crystal & symmetry & theory & theoretical band gap E_g [eV] \\
\hline
hexagonal BBa3O3Sb & No. 194 & r2SCAN & 1.95 \\